PbAg₂Br₄ (C2/m) by WC => cell volume V 420.4 Å³, number of formula units Z 2, volume per atom 30.03 Å³
Pb₂GeSe₄ (P2₁/m) by DFT-PBEsol => cell volume V (Z = 2) 376.6 Å³
Ga₂MgTe₂Cl₂ (P3m1) by r2SCAN+rVV10 => cell volume V (7 atoms) 191.2 Å³
ZnAgAu₂ (Pm) by BEEF-vdW => cell volume V (Z = 1) 71.36 Å³
AuPdCa₂ (Fm3̄m) by TPSS => cell volume V 363.9 Å³, number of atoms in the cell 16
As4S4 (C2/c) by r2SCAN+rVV10 => cell volume V (Z = 4) 801.9 Å³
Ga₄CN₂O (I4̄2m) by SCAN => cell volume V 188.1 Å³, number of formula units Z 2, volume per atom 11.75 Å³
NbTaZrSi₆ (P2) by PET-OMAD-S (machine-learned potential) => cell volume V (Z = 1) 134.3 Å³, volume per atom 14.93 Å³
hexagonal perovskite Ru₂YbBa₃O₉ by DFT-r2SCAN => cell volume V (30 atoms) 432.0 Å³, volume per atom 14.40 Å³
CsTeCl6 (R-3m) by r2SCAN+rVV10 => cell volume V (hexagonal axes) 766.6 Å³, number of formula units Z 3, volume per atom 31.94 Å³
SnSc₄PTe₂ (P2/m) by DFT-HSE06 => cell volume V (8 atoms) 188.8 Å³
Hf₄ScC₅ (R3̄m) by DFT-r2SCAN => cell volume V (hexagonal axes) 376.5 Å³, number of formula units Z 3
Na2TlVO4 (I-42m) by r2SCAN+rVV10 => cell volume V 241.1 Å³, number of formula units Z 2
Mo₃NbS₄Se₂Te₂ (P3m1) by HSE06+D3(BJ) => cell volume V (Z = 1) 226.9 Å³, volume per atom 18.91 Å³
Zn₅Sc₂Lu₄Si (Cm) by MACE-MPA-0 (machine-learned potential) => cell volume V (24 atoms) 482.1 Å³
Al₂MgS₄ (R3m) by DFT-r2SCAN => cell volume V (hexagonal axes, Z = 6) 789.2 Å³
ZnK₂I₄ (P2₁) by DFT-r2SCAN => cell volume V (Z = 2) 588.4 Å³
Zn₄SnTe₅ (P3m1) by r2SCAN+rVV10 => cell volume V (Z = 2) 615.7 Å³, volume per atom 30.78 Å³
CsLiMoO4 (F-43m) by DFT-r2SCAN => cell volume V 595.8 Å³, number of atoms in the cell 28
Al₂InAg₃Se₆ (I4̄) by DFT-r2SCAN => cell volume V (Z = 4) 1234 Å³, volume per atom 25.70 Å³
Fe4Ni (I4/m) by PET-OMat-S (machine-learned potential) => cell volume V (10 atoms) 115.7 Å³
Ag₂RhMg₃ (P4/mmm) by DFT-PBEsol => cell volume V 99.88 Å³, number of formula units Z 1
LaCuCdAs2 (P3m1) by DFT-r2SCAN => cell volume V (Z = 1) 116.4 Å³
OsZr₁₅O₃₂ (P1) by DFT-r2SCAN => cell volume V (Z = 1) 565.4 Å³, volume per atom 11.78 Å³
LiMgTl (P63/mmc) by DFT-r2SCAN => cell volume V 123.3 Å³, number of atoms in the cell 6
Ca4HgO5 (I4/m) by DFT-r2SCAN => cell volume V (Z = 2) 277.3 Å³, volume per atom 13.86 Å³
SnGeO₄ (Immm) by rigid-ion Morse (force field) => cell volume V 511.7 Å³, number of formula units Z 8
SnNiY₂Se₆ (P2₁/m) by r2SCAN+rVV10 => cell volume V 451.8 Å³, number of formula units Z 2
Si₂S₃ (R3̄) by r2SCAN+rVV10 => cell volume V (hexagonal axes) 610.1 Å³, number of atoms in the cell 30, volume per atom 20.34 Å³
Hf₃ZrO₈ (Cm) by SevenNet-l3i5 (machine-learned potential) => cell volume V 356.5 Å³, number of formula units Z 2, volume per atom 14.85 Å³
Sn4Si3C (P3m1) by SevenNet-l3i5 (machine-learned potential) => cell volume V 200.4 Å³, number of atoms in the cell 8
Ni₂CaK₃F₉ (P4/mmm) by PBE+U => cell volume V (15 atoms) 224.4 Å³